Computed values

## LiVCl3 in C2/m
r2SCAN + spin-orbit coupling results
magnetocrystalline anisotropy energy per unit volume: 0.024 MJ/m³

## Fe4Zn intermetallic in I4/m, tetragonal
r2SCAN + spin-orbit coupling results
magnetocrystalline anisotropy energy per unit volume: -1.17 MJ/m³
E_MCA: -0.11 meV per magnetic atom
total spin magnetisation (μ₀M_spin): 2.04 T

## Ta8Mn intermetallic in I4/mmm, tetragonal
r2SCAN + spin-orbit coupling results
magnetocrystalline anisotropy energy per unit volume: -1.11 MJ/m³
E_MCA: -1.1 meV per magnetic atom
total spin magnetisation (μ₀M_spin): 0.12 T

## magnesium manganese(III) oxide in Imma, orthorhombic
r2SCAN + spin-orbit coupling results
magnetocrystalline anisotropy energy per unit volume: 0.10 MJ/m³
E_MCA: 0.023 meV per magnetic atom